Calculated properties

Crystal	Space group	Theory	Result	expt.
CsInB₂N₂	P6̄m2	r2SCAN+rVV10	shear modulus 27 GPa; Young's modulus 66 GPa	-
PdCu₄Au₅	P4/mmm	r2SCAN	shear modulus 30.1 GPa; Young's modulus 84.9 GPa; Poisson ratio 0.41; density 15 g/cm³; hydrostatic bulk modulus 160 GPa; universal anisotropy index 8.3	-
Be2GeSiN4	I-4	r2SCAN	shear modulus 170 GPa; Young's modulus 407 GPa; Poisson ratio 0.20; density 4.15 g/cm³; hydrostatic bulk modulus 223 GPa; universal anisotropy index 0.63	-
NiSe₆I₂	P1̄	r2SCAN+rVV10	shear modulus 13 GPa; Young's modulus 31 GPa	-
Ag₇PSe₆	P2₁3	r2SCAN	shear modulus 13.4 GPa; Young's modulus 36.4 GPa; Poisson ratio 0.36; density 6.59 g/cm³; hydrostatic bulk modulus 42.4 GPa; universal anisotropy index 0.10	-
scheelite-type LiBiF₄	-	r2SCAN	shear modulus 27 GPa; Young's modulus 72 GPa	-
SrRuRhSi₂	I4̄m2	r2SCAN	shear modulus 71.1 GPa; Young's modulus 168 GPa; Poisson ratio 0.18; density 6.37 g/cm³; hydrostatic bulk modulus 77.3 GPa; universal anisotropy index 1.1	-
Heusler Co₂FeSn	-	r2SCAN	shear modulus 85.0 GPa; Young's modulus 221 GPa; Poisson ratio 0.30; density 9.17 g/cm³; hydrostatic bulk modulus 182 GPa; universal anisotropy index 0.55	-
LaY₂Ga₄	Immm	r2SCAN	shear modulus 53.2 GPa; Young's modulus 128 GPa; Poisson ratio 0.21; density 5.90 g/cm³; hydrostatic bulk modulus 72.1 GPa; universal anisotropy index 0.13	-
Rb₂TaBr₆	Fm3̄m	r2SCAN+rVV10	shear modulus 5.7 GPa; Young's modulus 15.3 GPa; Poisson ratio 0.36; density 4.80 g/cm³; hydrostatic bulk modulus 17.7 GPa; universal anisotropy index 7.4	-
ZrPdAs	P6̄2m	r2SCAN	shear modulus 59.3 GPa; Young's modulus 158 GPa; Poisson ratio 0.33; density 8.73 g/cm³; hydrostatic bulk modulus 153 GPa; universal anisotropy index 0.24	-
BaCu₂(TeO₃)₂Cl₂	P2₁	r2SCAN	shear modulus 22.1 GPa; Young's modulus 56.8 GPa; Poisson ratio 0.29; density 4.98 g/cm³; hydrostatic bulk modulus 43.3 GPa; universal anisotropy index 1.2	-
Co₄Al₃Si	P4/mmm	r2SCAN	shear modulus 121 GPa; Young's modulus 303 GPa	-
Sc₄Zn	I4/mmm	r2SCAN	shear modulus 37 GPa; Young's modulus 93 GPa	-
Cu₂TiTe₄	P3̄m1	r2SCAN+D4	shear modulus 14 GPa; Young's modulus 35 GPa	-
Ge₂SeS	P2₁/m	r2SCAN+rVV10	shear modulus 21.6 GPa; Young's modulus 52.3 GPa; Poisson ratio 0.21; density 4.76 g/cm³; hydrostatic bulk modulus 26.2 GPa; universal anisotropy index 1.5	-
Sc₂Ti₂ReIn	P4/mmm	PBEsol	shear modulus 49 GPa; Young's modulus 126 GPa	-
LaLuO3	Pnma	r2SCAN	shear modulus 75 GPa; Young's modulus 193 GPa	-
Nd₂W₃O₁₂	C2/c	r2SCAN	shear modulus 35.2 GPa; Young's modulus 90.6 GPa; Poisson ratio 0.29; density 6.91 g/cm³; hydrostatic bulk modulus 70.3 GPa; universal anisotropy index 0.50	density = 7030 kg/m³
Sc₂Ti₃IrO₁₂	P2/c	r2SCAN+U	shear modulus 85 GPa; Young's modulus 225 GPa	-
Sr₅In₃	I4/mcm	r2SCAN	shear modulus 10 GPa; Young's modulus 26 GPa	-
Y₂IrO₆	P4₂/mnm	r2SCAN	shear modulus 61.2 GPa; Young's modulus 164 GPa; Poisson ratio 0.34; density 6.38 g/cm³; hydrostatic bulk modulus 167 GPa; universal anisotropy index 2.2	-
GaAl₃N₄	Pm	r2SCAN	shear modulus 128 GPa; Young's modulus 319 GPa	-
V4CrMn3	P4/mmm	r2SCAN	shear modulus 85.1 GPa; Young's modulus 199 GPa; Poisson ratio 0.17; density 6.77 g/cm³; hydrostatic bulk modulus 99.6 GPa; universal anisotropy index 0.28	-